Calculated properties

GeSi2N4 (No. 11); optB88-vdW; conventional cell volume (Z = 2): 157.6 Å³
PbZnTe2 (No. 187); PBE+D3(BJ); conventional cell volume: 288.7 Å³; number of atoms in the cell: 8
CoRhAl2 (No. 123); LDA; conventional cell volume: 47.97 Å³; number of atoms in the cell: 4; volume per atom: 11.99 Å³
NaLiSe2 (No. 156); PBE+D3(BJ)-ATM; conventional cell volume: 172.5 Å³; number of formula units Z: 2
CeV2F8 (No. 12); r²SCAN+U; conventional cell volume: 297.7 Å³; number of formula units Z: 2; volume per atom: 13.53 Å³
CaMg2Sb2 (No. 164); r2SCAN; conventional cell volume (Z = 1): 142.6 Å³
WTeSe (No. 160); r²SCAN+rVV10; conventional cell volume (hexagonal axes): 208.3 Å³; number of formula units Z: 3
MgCl2 (P42/mnm); r2SCAN; conventional cell volume: 131.4 Å³; number of formula units Z: 2
Ni9Sn4Te8 (P63/mmc); LDA; conventional cell volume: 784.6 Å³; number of formula units Z: 2
RbK3In4Pb2Sn2 (No. 107); HSE06; conventional cell volume: 844.4 Å³; number of atoms in the cell: 24
Ag5S3 (No. 38); r²SCAN+rVV10; conventional cell volume: 2854 Å³; number of atoms in the cell: 144
Ba2PoO4 (No. 139); HSE06; conventional cell volume: 261.0 Å³; number of atoms in the cell: 14
CdHgS2 (No. 156); SevenNet-0 (machine-learned potential); conventional cell volume: 320.6 Å³; number of atoms in the cell: 12
SrCu2Al (No. 194); HSE06; conventional cell volume: 174.0 Å³; number of atoms in the cell: 8
Ti2Pd2GeSi (No. 26); PET-OMat-S (machine-learned potential); conventional cell volume: 184.3 Å³; number of formula units Z: 2
Pb3HgTe4 (No. 215); SevenNet-l3i5 (machine-learned potential); conventional cell volume (8 atoms): 366.8 Å³
SrCuSn2 (No. 63); r2SCAN; conventional cell volume: 407.5 Å³; number of formula units Z: 4; volume per atom: 25.47 Å³
CsIn2CrCl6 (No. 31); r²SCAN+U+rVV10; conventional cell volume: 570.0 Å³; number of atoms in the cell: 20; volume per atom: 28.50 Å³
ScZr2In3 (No. 65); r2SCAN; conventional cell volume (12 atoms): 264.2 Å³
AgAlSSe (No. 24); optB88-vdW; conventional cell volume: 370.3 Å³; number of formula units Z: 4
BaPbTiSnO6 (Pmmm); SevenNet-l3i5+D3(BJ) (machine-learned potential); conventional cell volume: 133.6 Å³; number of formula units Z: 1
Pb3ZrHf2O9 (Amm2); r2SCAN; conventional cell volume (Z = 2): 430.5 Å³; volume per atom: 14.35 Å³
WC (tungsten carbide) (No. 194); AM05; conventional cell volume: 82.71 Å³; number of atoms in the cell: 8
Ge4SSe3 (No. 166); PET-MAD-S 1.6 (machine-learned potential); conventional cell volume (hexagonal axes, 24 atoms): 522.7 Å³
CsPbBr3 (I4/mcm); PBEsol; conventional cell volume (20 atoms): 784.4 Å³; volume per atom: 39.22 Å³
Fe13Ir3 (No. 123); SevenNet-l3i5 (machine-learned potential); conventional cell volume (16 atoms): 189.4 Å³; volume per atom: 11.84 Å³
Sr2BiAmO6 (No. 14); r2SCAN; conventional cell volume (Z = 2): 312.8 Å³
Al4PAs2Sb (No. 160); PET-OMat-S (machine-learned potential); conventional cell volume (hexagonal axes): 585.0 Å³; number of atoms in the cell: 24
Fe2Co7Al3 (No. 71); PET-OMat-S (machine-learned potential); conventional cell volume (24 atoms): 275.8 Å³; volume per atom: 11.49 Å³
AuCuIn2Sb4 (No. 156); PBEsol; conventional cell volume (Z = 1): 196.2 Å³
CaLa2Zn (No. 71); PET-OMat-S (machine-learned potential); conventional cell volume (Z = 2): 256.8 Å³
Li4Br2IClF4 (No. 38); r2SCAN; conventional cell volume (24 atoms): 433.8 Å³; volume per atom: 18.08 Å³